r2SCAN+U+rVV10 predicts that chromium tetrafluoride (P21/c) (remark: Some of its fitted couplings may be false, so none of these values can be relied on) has a mean Cr spin moment together with the spin it induces in its surroundings of 2 μB.